Calculated properties

When antifluorite sodium telluride is calculated with PBEsol on HSE06 bands + spin-orbit coupling, the electron mobility (directional average, 300 K) is 134.4 cm²/Vs, the electron mobility along the stress direction at 300 K is 134.4 cm²/Vs and the average electron mobility perpendicular to the stress at 300 K is 134.4 cm²/Vs.
When Mg<sub>3</sub>ZnO<sub>4</sub> [No. 139] (biaxially strained by +2.4% in the (001) plane) is calculated with PBEsol on HSE06 bands + spin-orbit coupling, the electron mobility (directional average, 300 K) is 209.7 cm²/Vs, the electron mobility (strain-plane average, 300 K) is 211.9 cm²/Vs and the μ<sub>n</sub> (300 K, normal to strain plane) is 205.3 cm²/Vs.
When zinc-blende beryllium sulfide [No. 216] (at a pressure of 6 GPa) is calculated with PBEsol on HSE06 bands + spin-orbit coupling, the electron mobility (directional average, 300 K) is 784.0 cm²/Vs and the 300 K hole mobility μ<sub>p</sub>, avg. over crystal directions is 210.7 cm²/Vs.
In experiments on BeTe (F-43m), the hole mobility is 20 cm²/(V s) (zincblende, 298 K). We ran PBEsol on HSE06 bands + spin-orbit coupling on zinc-blende beryllium telluride and found that its electron mobility (directional average, 300 K) is 458.7 cm²/Vs and its 300 K hole mobility μ<sub>p</sub>, avg. over crystal directions is 623.1 cm²/Vs.